Simulation summary

formula & space group & system & functional & result \\
\hline
titanite-type CaGe$_{2}$O$_{5}$ & C2/c, #15 & vacancy on the germanium sublattice, 4e site at (0, 0.69, 0.25), most favorable growth conditions for the defect & r²SCAN with HSE06 band edges & formation energy with Fermi level at valence band top (charge +3) 1.69 eV; formation energy with Fermi level at valence band top (charge +2) 2.17 eV; formation energy with Fermi level at valence band top (charge +1) 3.68 eV; formation energy with Fermi level at valence band top (charge 0) 5.67 eV; formation energy with Fermi level at valence band top (charge -1) 8.12 eV \\
AlAsSb (62.5% Sb)/Al$_{0.75}$Ga$_{0.25}$As$_{0.4375}$Sb$_{0.5625}$ interface on InP(001) & - & - & HSE06 + SOC & electron barrier from the first layer into the second 0.107 eV; hole barrier from the first layer into the second -0.035 eV; computed first layer's gap 1.414 eV; computed second layer's gap 1.485 eV \\